First-principles data

Hf2VIn (P4/mmm), Ta substituting for V, 1 in 8 | HSE06 hybrid DFT | D(E) averaged from about 0.4 eV below to about 0.4 eV above E$_{F}$ 0.730 states/eV per atom
Lu2NiIrAl4 (Amm2), 1 + 1 superlattice | vdW-DF-C09 | D(E) averaged from about 0.4 eV below to about 0.4 eV above E$_{F}$ 0.495 states/eV per atom
tetragonal FeSi$_{2}$ | DFT-LDA | D(E) averaged from about 0.4 eV below to about 0.4 eV above E$_{F}$ 0.415 states/eV per atom
trigonal NbW$_{3}$S$_{3}$Se$_{5}$ (P3m1) | vdW-DF2 | D(E) averaged from about 0.4 eV below to about 0.4 eV above E$_{F}$ 0.233 states/eV per atom
trigonal Ti$_{4}$S$_{2}$Se$_{5}$Te (P3m1), constrained to the Hf$_{4}$S$_{2}$Se$_{5}$Te lattice | MS1 (remark: doubtful: the average over energy may be far from the value at the Fermi level itself, and can even change the other way) | D(E) averaged from about 0.4 eV below to about 0.4 eV above E$_{F}$ 0.473 states/eV per atom
trigonal NbW$_{3}$Se$_{6}$Te$_{2}$ (P3m1), sulfur on the tellurium site (site 1 of 2), 1 out of 8 | rVV10 | D(E) averaged from about 0.4 eV below to about 0.4 eV above E$_{F}$ 0.291 states/eV per atom
monoclinic CrTa$_{4}$NbC$_{6}$ (P2/m) | DFT-LDA | D(E) averaged from about 0.4 eV below to about 0.4 eV above E$_{F}$ 0.416 states/eV per atom | spin polarisation near the Fermi level 9.29 % | maximum site-projected spin moment 1.645 μB
hexagonal Ti$_{4}$AlCN$_{2}$ (P6$_{3}$/mmc), phosphorus on the nitrogen site, dopant: P, 25% | HISS | D(E) averaged from about 0.4 eV below to about 0.4 eV above E$_{F}$ 0.289 states/eV per atom
xifengite (Fe$_{5}$Si$_{3}$), vanadium on the iron site (8-fold site), 1 out of 20 | HSE06 hybrid DFT | D(E) averaged from about 0.4 eV below to about 0.4 eV above E$_{F}$ 0.240 states/eV per atom | spin polarisation near the Fermi level -23.38 % | net spin magnetic moment per cell 39.94 μB | maximum site-projected spin moment 2.603 μB
HfMoSn2S8 (C2/m), -0.8% biaxial strain in the (001) plane | DFT (PBEsol) | D(E) averaged from about 0.4 eV below to about 0.4 eV above E$_{F}$ 0.442 states/eV per atom | E$_{strained}$ − E$_{unstrained}$ 0.881 meV per atom | ⟨σ$_{∥}$⟩ (tension positive) -0.726 GPa
tetragonal Fe$_{2}$Pd$_{3}$Au (P4/mmm), ferromagnetic order | DFT (PBEsol) | D(E) averaged from about 0.4 eV below to about 0.4 eV above E$_{F}$ 0.741 states/eV per atom | spin polarisation near the Fermi level -54.00 % | maximum site-projected spin moment 2.942 μB
tetragonal Sc$_{3}$IrRhPb (I4/mmm) | DFT (PBEsol) | D(E) averaged from about 0.4 eV below to about 0.4 eV above E$_{F}$ 0.570 states/eV per atom
Ni12AlSb3 (P4/mmm) | HSE06 hybrid DFT | D(E) averaged from about 0.4 eV below to about 0.4 eV above E$_{F}$ 0.385 states/eV per atom
cubic Pd$_{7}$Au (Fm$\bar{3}$m), copper on the palladium site (next to 2 Au and 10 Pd), 1 out of 28 | r2SCAN meta-GGA | D(E) averaged from about 0.4 eV below to about 0.4 eV above E$_{F}$ 1.423 states/eV per atom
monoclinic Mn$_{5}$Fe$_{5}$Ga$_{2}$ (C2/m) | r2SCAN meta-GGA | D(E) averaged from about 0.4 eV below to about 0.4 eV above E$_{F}$ 0.863 states/eV per atom | spin polarisation near the Fermi level -6.72 % | maximum site-projected spin moment 3.047 μB
BaCaAu6Ga2 (P4mm), 2 + 2 superlattice | OFR2 | D(E) averaged from about 0.4 eV below to about 0.4 eV above E$_{F}$ 0.416 states/eV per atom